{"formula": "Hg2SnSiAs4", "sg": "Ama2", "xc": "optB88-vdW", "remark": "doubtful: it includes the strain energy of another functional's geometry", "relative energy E_rel (reference: I-4 ordering) [meV/atom]": 82.25}